Simulation summary

[r2SCAN meta-GGA] Pd14PtBi in Amm2: mean Bader basin volume V_Bader of Pd = 15.3 Å3, mean Bader basin volume V_Bader of Pt = 17.5 Å3, mean Bader basin volume V_Bader of Bi = 16.8 Å3
[r2SCAN meta-GGA] cubic Fe3ORh in Pm-3m, No. 221: mean Bader basin volume V_Bader of Fe = 10.5 Å3, mean Bader basin volume V_Bader of Rh = 18.9 Å3, mean Bader basin volume V_Bader of O = 7.9 Å3
[r2SCAN+rVV10] CaGa2I8 in C2/m: mean Bader basin volume V_Bader of Ca = 14.6 Å3, mean Bader basin volume V_Bader of Ga = 15.3 Å3, mean Bader basin volume V_Bader of I = 52.6 Å3
[r2SCAN+rVV10] C12H2Cl2N8O14 in P21/c: mean Bader basin volume V_Bader of C = 8.3 Å3, mean Bader basin volume V_Bader of H = 1.6 Å3, mean Bader basin volume V_Bader of O = 16.1 Å3, mean Bader basin volume V_Bader of N = 8.0 Å3, mean Bader basin volume V_Bader of Cl = 27.5 Å3
[r2SCAN meta-GGA] pyrite-type N2Pt: mean Bader basin volume V_Bader of Pt = 12.6 Å3, mean Bader basin volume V_Bader of N = 7.7 Å3
[r2SCAN meta-GGA] orthorhombic Eu3Mg5Si5 in Pnma, No. 62: mean Bader basin volume V_Bader of Eu = 21.6 Å3, mean Bader basin volume V_Bader of Mg = 7.1 Å3, mean Bader basin volume V_Bader of Si = 37.3 Å3
[r2SCAN meta-GGA] Mg5AgZn2 in I4/mcm: mean Bader basin volume V_Bader of Mg = 8.2 Å3, mean Bader basin volume V_Bader of Ag = 46.7 Å3, mean Bader basin volume V_Bader of Zn = 33.9 Å3
[r2SCAN meta-GGA] tetragonal Al5RhSr in P4/mmm, No. 123: mean Bader basin volume V_Bader of Sr = 16.8 Å3, mean Bader basin volume V_Bader of Rh = 37.4 Å3, mean Bader basin volume V_Bader of Al = 16.2 Å3
[r2SCAN meta-GGA] orthorhombic B2Co5Y2 in Cmcm, No. 63: mean Bader basin volume V_Bader of Y = 13.8 Å3, mean Bader basin volume V_Bader of Co = 13.2 Å3, mean Bader basin volume V_Bader of B = 8.5 Å3
[r2SCAN meta-GGA] orthorhombic Ca5Sr in Pmmn, No. 59: mean Bader basin volume V_Bader of Sr = 33.0 Å3, mean Bader basin volume V_Bader of Ca = 47.4 Å3
[r2SCAN meta-GGA] tetragonal Au5Cu4Ge in P4/mmm, No. 123: mean Bader basin volume V_Bader of Cu = 10.9 Å3, mean Bader basin volume V_Bader of Au = 18.5 Å3, mean Bader basin volume V_Bader of Ge = 16.8 Å3
[r2SCAN meta-GGA] Zr5CN4 in R-3m: mean Bader basin volume V_Bader of Zr = 11.5 Å3, mean Bader basin volume V_Bader of C = 14.0 Å3, mean Bader basin volume V_Bader of N = 12.8 Å3
[r2SCAN meta-GGA] Pd2Zn3Al in C2/c: mean Bader basin volume V_Bader of Pd = 19.0 Å3, mean Bader basin volume V_Bader of Zn = 12.6 Å3, mean Bader basin volume V_Bader of Al = 8.2 Å3
[r2SCAN meta-GGA] tetragonal InPd2Zr2 in P42/mnm, No. 136: mean Bader basin volume V_Bader of Zr = 14.6 Å3, mean Bader basin volume V_Bader of Pd = 21.9 Å3, mean Bader basin volume V_Bader of In = 23.3 Å3
[r2SCAN meta-GGA] hexagonal AlPtZr in P-62c, No. 190: mean Bader basin volume V_Bader of Zr = 13.8 Å3, mean Bader basin volume V_Bader of Pt = 30.7 Å3, mean Bader basin volume V_Bader of Al = 8.7 Å3
[r2SCAN meta-GGA] orthorhombic Ni5Pt2Si3 in Cmc21, No. 36: mean Bader basin volume V_Bader of Ni = 11.3 Å3, mean Bader basin volume V_Bader of Pt = 17.8 Å3, mean Bader basin volume V_Bader of Si = 9.6 Å3
[r2SCAN+rVV10] Cs2Li2CeSe4 in C2/m: mean Bader basin volume V_Bader of Cs = 37.9 Å3, mean Bader basin volume V_Bader of Li = 3.7 Å3, mean Bader basin volume V_Bader of Ce = 19.7 Å3, mean Bader basin volume V_Bader of Se = 40.0 Å3
[r2SCAN+rVV10] monoclinic C2H10F10N2Np2 in C2/c, No. 15: mean Bader basin volume V_Bader of N = 12.6 Å3, mean Bader basin volume V_Bader of H = 3.4 Å3, mean Bader basin volume V_Bader of Np = 14.6 Å3, mean Bader basin volume V_Bader of C = 7.7 Å3, mean Bader basin volume V_Bader of F = 13.4 Å3
[r2SCAN meta-GGA] monoclinic Ag2Ca3Ga4 in C2/m, No. 12: mean Bader basin volume V_Bader of Ca = 14.1 Å3, mean Bader basin volume V_Bader of Ag = 27.3 Å3, mean Bader basin volume V_Bader of Ga = 24.6 Å3
[r2SCAN meta-GGA] monoclinic Al2Ca3Zn4 in C2/m, No. 12: mean Bader basin volume V_Bader of Ca = 14.7 Å3, mean Bader basin volume V_Bader of Zn = 26.9 Å3, mean Bader basin volume V_Bader of Al = 22.0 Å3
[r2SCAN meta-GGA] rhombohedral Ga2LaMg2Zn2 in R-3m, No. 166: mean Bader basin volume V_Bader of La = 24.0 Å3, mean Bader basin volume V_Bader of Mg = 7.8 Å3, mean Bader basin volume V_Bader of Zn = 21.8 Å3, mean Bader basin volume V_Bader of Ga = 30.0 Å3
[r2SCAN meta-GGA] orthorhombic Sn2Ti8W in Immm, No. 71: mean Bader basin volume V_Bader of Ti = 13.7 Å3, mean Bader basin volume V_Bader of W = 29.4 Å3, mean Bader basin volume V_Bader of Sn = 30.4 Å3
[r2SCAN meta-GGA] orthorhombic CuScZr2 in Immm, No. 71: mean Bader basin volume V_Bader of Sc = 13.2 Å3, mean Bader basin volume V_Bader of Zr = 22.8 Å3, mean Bader basin volume V_Bader of Cu = 23.3 Å3
[r2SCAN meta-GGA] thiospinel CuS4Ti2: mean Bader basin volume V_Bader of Cu = 13.2 Å3, mean Bader basin volume V_Bader of Ti = 9.2 Å3, mean Bader basin volume V_Bader of S = 23.2 Å3
[r2SCAN meta-GGA] Mn2RhS4 in P4122: mean Bader basin volume V_Bader of Mn = 12.0 Å3, mean Bader basin volume V_Bader of Rh = 14.0 Å3, mean Bader basin volume V_Bader of S = 22.5 Å3
[r2SCAN meta-GGA] ScB2C in Pbam: mean Bader basin volume V_Bader of Sc = 9.4 Å3, mean Bader basin volume V_Bader of B = 7.1 Å3, mean Bader basin volume V_Bader of C = 13.6 Å3
[r2SCAN+rVV10] monoclinic CdHgSe2 in Cm, No. 8: mean Bader basin volume V_Bader of Hg = 27.2 Å3, mean Bader basin volume V_Bader of Cd = 22.3 Å3, mean Bader basin volume V_Bader of Se = 32.6 Å3
[r2SCAN+U] trigonal MnO6RhV in P-31c, No. 163: mean Bader basin volume V_Bader of Mn = 6.7 Å3, mean Bader basin volume V_Bader of Rh = 10.8 Å3, mean Bader basin volume V_Bader of V = 6.1 Å3, mean Bader basin volume V_Bader of O = 10.3 Å3
[r2SCAN+rVV10] Ba3YSe4 in Cmmm: mean Bader basin volume V_Bader of Ba = 28.1 Å3, mean Bader basin volume V_Bader of Y = 17.2 Å3, mean Bader basin volume V_Bader of Se = 38.9 Å3
[r2SCAN meta-GGA] hexagonal In in P63/mmc, No. 194: mean Bader basin volume V_Bader of In = 26.3 Å3
[r2SCAN meta-GGA] hexagonal Cd3FeY10 in P63/mmc, No. 194: mean Bader basin volume V_Bader of Y = 24.0 Å3, mean Bader basin volume V_Bader of Fe = 35.3 Å3, mean Bader basin volume V_Bader of Cd = 38.1 Å3
[r2SCAN+U] monoclinic Ba2NaNi3O6 in C2/m, No. 12: mean Bader basin volume V_Bader of Na = 7.6 Å3, mean Bader basin volume V_Bader of Ba = 23.3 Å3, mean Bader basin volume V_Bader of Ni = 11.1 Å3, mean Bader basin volume V_Bader of O = 13.3 Å3